Computed values

Ti2Co2Au [P4/mbm]
functional: r²SCAN
L* (CIELAB colour): 79
CIELAB a* (+ red, − green): 0.00
color parameter b*: -4
colour coordinate C* (CIELAB): 4

Bi2CaMn2 [P-3m1]
functional: r2SCAN+rVV10
mean net atomic charge of Ca from Bader analysis: 1.41 e
mean net atomic charge of Mn from Bader analysis: 0.69 e
mean net atomic charge of Bi from Bader analysis: -1.40 e

Ag2Se3Si [P21/c], interstitial H atom (H_{i}), under the most favorable growth conditions for the defect
functional: r2SCAN with HSE06 band edges
formation energy with the Fermi level at midgap: 1.40 eV

CdZn3Se4 [P-43m]
functional: r²SCAN
hole Fröhlich coupling constant: 0.97
Fröhlich α for electrons: 0.40

V3W5 [Im-3m], -2.4% uniaxial deformation along [111]
functional: r²SCAN
V/N: 15 Å³ per atom

AsS3Te4Y8 [R-3m]
functional: r2SCAN+rVV10
imaginary dielectric function ε_2 (interband only) at 3 eV: 4.5
imaginary dielectric function ε_2 (interband only) at 5 eV: 8.1

Sr3CaS4 [Cmmm]
functional: r²SCAN
shear modulus G: 37 GPa
modulus of elasticity in tension: 90 GPa

NbCo4Ni [F-43m]
functional: r²SCAN
Nb-site V_zz: 0.00 ×10²¹ V/m²
Co-site V_zz: -5.22 ×10²¹ V/m²
Co quadrupolar asymmetry parameter η_Q: 0.00
abs(C_Q) for Co: 53.0 MHz
highest nuclear quadrupole resonance frequency of cobalt: 11.4 MHz
Ni-site V_zz: 0.00 ×10²¹ V/m²

Ba3O9ScTe2 [P-3m1]
functional: r²SCAN
light transmittance τ_v of a 10 nm layer: 85 %
hyperbolic window width: 0.36 eV
⟨ε_2^inter⟩ (800–2500 nm): 0.04

Co2MgTa [Fm-3m], constrained to the MgZrCo2 lattice
functional: PBEsol+DMFT
largest screened d-shell local moment in the paramagnetic phase: 0.421 μB
largest instantaneous d-shell magnetic moment: 1.457 μB
QP mass enhancement: 1.773

CuO4P [I-4]
functional: LAK
remark: doubtful: it includes the strain energy of another functional's geometry
formation enthalpy: -1.6 eV/atom

BRh6SiY2 [Fm-3m]
functional: r²SCAN
Y-site V_zz: 0.00 ×10²¹ V/m²
Rh-site V_zz: -0.97 ×10²¹ V/m²
Rh quadrupolar asymmetry parameter η_Q: 0.00
Si-site V_zz: 0.00 ×10²¹ V/m²
B-site V_zz: 0.00 ×10²¹ V/m²